{"formula": "NbSbO5", "sg": "Cc, no. 9", "xc": "DFT-PBEsol", "compression modulus [GPa]": 124}